{"compound": "CdZn₃Se₃Te", "space_group": "No. 160", "method": "r2SCAN", "min. optical phonon freq. at Γ (imag. as negative) [cm^-1]": 31.25}
{"compound": "Ag4TiSe4", "space_group": "I-42m", "method": "PBEsol", "min. optical phonon freq. at Γ (imag. as negative) [cm^-1]": 25.55, "mean high-frequency relative permittivity": 9.125, "orientation-averaged phonon thermal conductivity at room temperature [W/(m·K)]": 0.372, "κ_lat ⊥ c at room temperature [W/(m·K)]": 0.460, "lattice thermal conductivity parallel to c (300 K) [W/(m·K)]": 0.195, "directionally averaged lattice thermal conductivity at room temperature without isotope scattering [W/(m·K)]": 0.372}
{"compound": "Ba2TiTaO6", "space_group": "P4/mmm", "method": "MACE-MPA-0 (machine-learned potential)", "min. optical phonon freq. at Γ (imag. as negative) [cm^-1]": -87.15}
{"compound": "Zr3TaC2N2", "space_group": "R-3m", "system": "+1.5% biaxial strain in the (0001) plane", "method": "PBEsol", "min. optical phonon freq. at Γ (imag. as negative) [cm^-1]": 113.4}